Simulation summary

Calculations on Y6Ge2SbS3 [C2/m] with r²SCAN yield a Sb NQCC (absolute value) of 32.8 MHz and a highest nuclear quadrupole resonance frequency of antimony of 9.25 MHz.